Compound	Space group	Case	Theory	Remark	Result
InAl3P4	P-43m	P vacancy, in the growth that favours it most	r2SCAN with HSE06 band edges	-	defect formation energy of the -3 charge state for E$_{F}$ at the valence band edge 10.03 eV
GeAs$_{2}$Te$_{4}$	R-3m	Te vacancy defect, 6c site at fractional coordinates (0, 0, 0.13), growth optimized for forming this defect	r2SCAN+rVV10 with HSE06 band edges	further charges may be stable	defect formation energy of the +2 charge state for E$_{F}$ at the valence band edge 0.96 eV; defect formation energy of the +1 charge state for E$_{F}$ at the valence band edge 1.30 eV; defect formation energy of the 0 charge state for E$_{F}$ at the valence band edge 1.51 eV
CdI2-type HfSe$_{2}$	-	substitutional Zr impurity at the Hf site, optimal growth conditions for forming the defect	r2SCAN+rVV10 with HSE06 band edges	-	defect formation energy of the 0 charge state for E$_{F}$ at the valence band edge 0.02 eV
Y$_{2}$Mo$_{3}$O$_{12}$	Pba2	substitutional Zr impurity at the Y site, 4c site at fractional coordinates (0.19, 0.5, 0.47), growth optimized for forming this defect	r2SCAN with HSE06 band edges	further charges may be stable	defect formation energy of the +1 charge state for E$_{F}$ at the valence band edge -2.66 eV; defect formation energy of the 0 charge state for E$_{F}$ at the valence band edge 1.06 eV
ordered Ga$_{0.5}$Al$_{0.5}$Te	P-6m2	Al vacancy defect, optimal growth conditions for forming the defect	r2SCAN+rVV10 with HSE06 band edges	-	defect formation energy of the 0 charge state for E$_{F}$ at the valence band edge 1.89 eV; defect formation energy of the -1 charge state for E$_{F}$ at the valence band edge 1.94 eV
Ag$_{2}$BeSnSe$_{4}$	I-4	substitutional Nd impurity at the Ag site, 2c site at fractional coordinates (0, 0.5, 0.25), growth optimized for forming this defect	r2SCAN+rVV10 with HSE06 band edges	further charges may be stable	defect formation energy of the +2 charge state for E$_{F}$ at the valence band edge 0.98 eV; defect formation energy of the +1 charge state for E$_{F}$ at the valence band edge 2.01 eV; defect formation energy of the 0 charge state for E$_{F}$ at the valence band edge 3.06 eV
ordered Ba$_{0.5}$Sr$_{0.5}$CuSeF	P4mm	substitutional vanadium impurity at the Cu site, optimal growth conditions for forming the defect	r2SCAN with HSE06 band edges	-	defect formation energy of the -3 charge state for E$_{F}$ at the valence band edge 10.62 eV
C$_{32}$H$_{22}$F$_{10}$N$_{2}$O$_{6}$	P-1	substitutional S impurity at the F site, 2i site at (0.26, 0.74, 0.56), in equilibrium with the host's decomposition products	r2SCAN+rVV10 with HSE06 band edges	-	defect formation energy of the +1 charge state for E$_{F}$ at the valence band edge -0.23 eV; defect formation energy of the 0 charge state for E$_{F}$ at the valence band edge 0.39 eV; defect formation energy of the -1 charge state for E$_{F}$ at the valence band edge 2.57 eV